compound  symmetry  functional  remark  result
lithium silver oxide (LiAgO)  P4/mmm  DFT-PBEsol  -  volume of the conventional unit cell 35.06 Å³; number of atoms in the cell 3; volume per atom 11.69 Å³
hafnium silicide (HfSi)  Cmmm  optB88-vdW  -  unit cell volume (4 atoms) 71.79 Å³
potassium sodium scandium fluoride (K₂NaScF₆)  I4/mmm  AM05  -  cell volume (Z = 2) 312.2 Å³; volume per atom 15.61 Å³
MoSbCl₈  P2  r2SCAN+U+rVV10  -  volume of the unit cell 256.5 Å³; number of formula units Z 1
Fe-Pt compound Fe₃Pt₈  C2/m  DFT-PBEsol  -  unit-cell volume (22 atoms) 313.7 Å³; volume per atom 14.26 Å³
vanadium cobalt silicide (VCoSi)  Pnma  DFT-PBE  -  unit cell volume 144.4 Å³; number of atoms in the cell 12
Mg-Sc-Zr compound Mg₂Sc₂Zr  I4/mmm  SevenNet-l3i5 (machine-learned potential)  doubtful: it relaxed to a cell whose proportions differ from the given one's by over 8%  conventional cell volume (10 atoms) 243.6 Å³
potassium calcium tin chloride (KCaSnCl₅)  C2/c  r2SCAN+rVV10  -  volume of the unit cell (32 atoms) 995.8 Å³
Cr-Ag compound CrAg₇  Fm3̄m  DFT-r2SCAN  -  volume of the conventional unit cell (32 atoms) 551.0 Å³
indium gallium antimonide (InGaSb₂)  Cm  DFT-PBEsol  -  unit-cell volume (8 atoms) 198.3 Å³
skutterudite RhSb₃  -  MACE-MPA-0 (machine-learned potential)  -  unit cell volume 821.4 Å³; number of atoms in the cell 32
KSnAs  P-43m  DFT-r2SCAN  -  volume of the unit cell 380.4 Å³; number of atoms in the cell 12; volume per atom 31.70 Å³
Ba2AlO4  I4/mmm  SCAN+rVV10  -  volume of the conventional unit cell (14 atoms) 201.7 Å³; volume per atom 14.41 Å³
Sn₃Pb₃S₂Te₄  Pm  DFT-HSE06  -  volume of the conventional unit cell 374.1 Å³; number of formula units Z 1
Ti-Mo-Co compound Ti₃MoCo₂  P4/mmm  DFT-r2SCAN  -  cell volume 84.84 Å³; number of formula units Z 1; volume per atom 14.14 Å³
manganese indium tantalum oxide (Mn₂InTaO₆)  R3  DFT-HSE06  -  cell volume V (hexagonal axes, Z = 3) 355.3 Å³
AlB2-type VB₂  -  DFT (LDA)  -  cell volume V 22.61 Å³; number of atoms in the cell 3
WZ InAs  -  DFT-HSE06  -  unit cell volume (4 atoms) 113.9 Å³; volume per atom 28.48 Å³
CsCl-type LuAg  -  DFT-PBEsol  -  unit cell volume 43.14 Å³; number of atoms in the cell 2
PtIn2  Fm-3m  r2SCAN+rVV10  -  unit-cell volume 259.1 Å³; number of formula units Z 4; volume per atom 21.59 Å³
YScAl2N4  R3m  PET-OMat-S (machine-learned potential)  -  unit cell volume (hexagonal axes) 258.1 Å³; number of formula units Z 3
cubic GeTe  Fm-3m  PET-MAD-S 1.6 (machine-learned potential)  -  unit cell volume (8 atoms) 213.1 Å³
Fe-Co-Cu compound Fe₂Co₃Cu₃  P4̄m2  SevenNet-0 (machine-learned potential)  -  unit cell volume 90.92 Å³; number of formula units Z 1
LiFeP2O7  C2  PBE+U  -  unit cell volume 240.9 Å³; number of formula units Z 2
BaBe3O4  P6322  DFT-r2SCAN  -  volume of the unit cell 172.6 Å³; number of formula units Z 2
Hf-Ag-Au compound HfAg₂Au  I4/mmm  DFT-PBEsol  -  cell volume (Z = 2) 140.0 Å³; volume per atom 17.50 Å³
ZrIrSb  F-43m  DFT-PBEsol  -  conventional cell volume (12 atoms) 248.8 Å³; volume per atom 20.73 Å³
orthorhombic YNiO₃ perovskite  -  DFT-r2SCAN  -  volume of the conventional unit cell 210.0 Å³; number of atoms in the cell 20; volume per atom 10.50 Å³
sodium lithium zirconium selenide (NaLi₃ZrSe₄)  P4̄3m  DFT-r2SCAN  -  cell volume V (Z = 1) 249.9 Å³
CsK2Cl3  P-3m1  PET-MAD-S 1.6+D3(BJ) (machine-learned potential)  -  conventional cell volume (6 atoms) 202.4 Å³
ruthenium osmium silicide (Ru₃OsSi₄)  Im3̄m  DFT-r2SCAN  -  unit-cell volume (Z = 2) 199.0 Å³
calcium vanadium nitride (Ca₂VN₃)  C2/c  r2SCAN+rVV10  -  conventional cell volume (48 atoms) 663.4 Å³